* hexagonal AgCa2Mg3 in No. 194: r²SCAN mean imaginary dielectric constant ε₂ due to interband transitions at wavelengths of 800 to 2500 nm 35
* La4HfAs5 in I4, (100) surface, 14.1 Å film: HISS mean density of states in a window of roughly ±0.2 eV centred on E_F 0.184 states/eV per atom
* monoclinic AsBePSi in No. 9: the RPA on formation and cohesion (on r2SCAN's orbitals) RPA formation energy -0.40 eV atom⁻¹, RPA cohesive energy 3.85 eV atom⁻¹
* hexagonal Au4Mg5 in No. 193: r²SCAN 5d-projected electron count per Au site in the occupied bands 9.8, occupied Au 5d band center relative to the Fermi level -4.97 eV
* trigonal O6Pu2Tl in No. 162: r²SCAN total m_s (with SOC) 6.70 μB per formula unit
* Ru2Pt in I4/mmm: PBEsol ρ_ab (phonon-limited, 300 K) 6.454 uOhm cm, phonon contribution to the c-axis resistivity at 300 K 12.63 uOhm cm, electron-phonon coupling constant λ 0.396, electron mean free path at 300 K 7.753 nm
* rhombohedral Cd3Hg2S5 in No. 160, -3% [0001] uniaxial strain: SevenNet-l3i5+D3(BJ) (machine-learned potential) lowest zone-center optical phonon frequency (negative if imaginary) 18.88 cm-1
* hexagonal AuPSr in No. 187: MS2 volume per atom 23.2 Å3/atom
* tetragonal Al4CuPt3Sr2 in No. 115: r²SCAN density of states at the Fermi energy 0.48 per eV per atom
* Ti5Se4 in I4/m, In substituting for Ti (12-fold site), 1 in 15: optB88-vdW (remark: doubtful: it includes the strain energy of another functional's geometry) substitutional energy 2.02 eV
* orthorhombic InTi2 in No. 63: LAK mean density of states in a window of roughly ±0.4 eV centred on E_F 0.905 states/eV per atom
* monoclinic AgAuZr in No. 11: r²SCAN elastic stiffness constant C44 15.1 GPa, elastic stiffness constant C55 62.0 GPa, elastic stiffness constant C66 41.5 GPa, elastic stiffness constant C15 -6.7 GPa, elastic stiffness constant C25 6.6 GPa, elastic stiffness constant C35 -3.5 GPa